{"formula": "tetragonal MgRuGe4", "sg": "I4/mcm", "xc": "r2SCAN meta-GGA", "K_0 [GPa]": 93}
{"formula": "tetragonal Ba2PdZn4Ga3", "sg": "P-4m2", "xc": "r2SCAN meta-GGA", "K_0 [GPa]": 55}
{"formula": "trigonal PtAuIn2", "sg": "P-3m1", "xc": "r2SCAN meta-GGA", "K_0 [GPa]": 104}
{"formula": "tetragonal PdCuSn4", "sg": "P4/mmm", "xc": "HSE06 hybrid DFT", "K_0 [GPa]": 77}
{"formula": "tetragonal ordered Ba0.5Sr0.5GaAl", "sg": "P4mm", "xc": "r2SCAN meta-GGA", "K_0 [GPa]": 34}
{"formula": "tetragonal ZrVGe", "sg": "I4/mmm", "xc": "DFT (PBEsol)", "K_0 [GPa]": 160}
{"formula": "orthorhombic Fe3B", "xc": "r2SCAN meta-GGA", "K_0 [GPa]": 210}
{"formula": "monoclinic ScZr5N4", "sg": "C2/m", "xc": "r2SCAN meta-GGA", "K_0 [GPa]": 180}
{"formula": "tetragonal Nb5Ga3", "sg": "I4/mcm", "xc": "r2SCAN meta-GGA", "K_0 [GPa]": 176}
{"formula": "hexagonal ordered Ba0.4Ca0.6AlSi", "sg": "P-6m2", "xc": "r2SCAN meta-GGA", "K_0 [GPa]": 56}
{"formula": "tetragonal ScRuCu2", "sg": "P4/mmm", "xc": "r2SCAN meta-GGA", "K_0 [GPa]": 149}
{"formula": "monoclinic BiRuO3", "sg": "Cc", "xc": "r2SCAN meta-GGA", "K_0 [GPa]": 140}
{"formula": "hexagonal Au2HfAl", "sg": "P6_3/mmc", "xc": "r2SCAN meta-GGA", "K_0 [GPa]": 156}
{"formula": "monoclinic Sr3MgGe2O8", "sg": "C2/c", "xc": "r2SCAN meta-GGA", "K_0 [GPa]": 97}
{"formula": "monoclinic Sc7Hf2TaN10", "sg": "P2/m", "xc": "r2SCAN meta-GGA", "K_0 [GPa]": 242}
{"formula": "tetragonal Sc2MgAu2Zn2Al", "sg": "P-4m2", "xc": "r2SCAN meta-GGA", "K_0 [GPa]": 101}